Simulation summary

We ran Ziman's formula (on r²SCAN's electron-phonon coupling, with PBEsol's spin-orbit correction) on La2SbO (P4/nmm) and found that its d ln ρe-ph/dT at T = 300 K (r2SCAN, SOC-corrected where applicable) is 0.363 % per K.
We ran Ziman's formula (on r²SCAN's electron-phonon coupling, with PBEsol's spin-orbit correction) on HfZr2B6 (R-3m) (spin-orbit: if heavy) and found that its d ln ρe-ph/dT at T = 300 K (r2SCAN, SOC-corrected where applicable) is 0.512 % per K.
We ran Ziman's formula (on r²SCAN's electron-phonon coupling, with PBEsol's spin-orbit correction) on Hf3ZnN (Cmcm) and found that its d ln ρe-ph/dT at T = 300 K (r2SCAN, SOC-corrected where applicable) is 0.365 % per K.
We ran Ziman's formula (on r²SCAN's electron-phonon coupling, with PBEsol's spin-orbit correction) on rocksalt hafnium nitride and found that its d ln ρe-ph/dT at T = 300 K (r2SCAN, SOC-corrected where applicable) is 0.399 % per K.